HSE06, with r²SCAN's spin-orbit correction run on tetragonal AlTlMgGeAs₄ (I4̄, No. 82), wavelength: 630, thickness: 600, diameter: 10, bias: 0.5, gap: HSE06, bands: semilocal finished: theoretical photodiode band gap = 1.03 eV
HSE06, with r²SCAN's spin-orbit correction run on Ca2ScIn2GaO8 (Pmc21), wavelength: 193, thickness: 2000, diameter: 80, bias: 5, gap: HSE06, bands: semilocal finished: theoretical photodiode band gap = 4.29 eV
HSE06, without spin-orbit coupling run on MgBeS2 (I-42d) finished: theoretical photodiode band gap = 4.15 eV
HSE06, with r²SCAN's spin-orbit correction and a shift set by hand run on orthorhombic MgSiAs₂ (C222, No. 21), wavelength: 850, thickness: 600, diameter: 5, bias: 1.2, gap: HSE06, bands: hse06, shift: -0.3 (remark: with an input set by hand) finished: theoretical photodiode band gap = 1.24 eV
HSE06, with r²SCAN's spin-orbit correction run on rhombohedral AlGa₃O₆ (R3̄, No. 148), wavelength: 193, thickness: 1200, diameter: 40, bias: 3, gap: HSE06, bands: semilocal finished: theoretical photodiode band gap = 4.83 eV
HSE06, with r²SCAN's spin-orbit correction run on CdZnGeSiAs4 (I-4), wavelength: 630, thickness: 500, diameter: 5, bias: 0, gap: HSE06, bands: semilocal finished: theoretical photodiode band gap = 1.00 eV